| crystal | symmetry | method | vibrational entropy (50 K) [J/(mol K)] | vibrational entropy (100 K) [J/(mol K)] | vibrational entropy (200 K) [J/(mol K)] | vibrational entropy (298 K) [J/(mol K)] | vibrational entropy (600 K) [J/(mol K)] | vibrational entropy (1000 K) [J/(mol K)] |
|---|---|---|---|---|---|---|---|---|
| Ag1 Cr1 Hf1 S4 | Imma, No. 74 | DFT-r2SCAN | 27.3 | 72.1 | 154.0 | 214.2 | 329.7 | 417.2 |
| D022 Mn₃Ge | - | DFT-r2SCAN | 5.2 | 28.4 | 76.8 | 112.4 | 179.2 | 229.2 |
| Ba2CaCuMn2F14 | C2/c | r²SCAN+U | 46 | 156 | 364 | 524 | 846 | 1094 |
| Er2OS2 | P21/c | DFT-r2SCAN | 14.0 | 44.5 | 100.5 | 142.0 | 223.5 | 285.5 |